First-principles data

Crystal & Space group & Method & Remark & Top optical phonon [cm⁻¹] \\
\hline
SnAg$_2$BaS$_4$ & I222 & optB88-vdW & without LO-TO splitting & 319 \\